Calculated properties

anti-Ruddlesden–Popper Ba4As2O by DFT-PBE => unit-cell volume (Z = 2) 467.0 Å³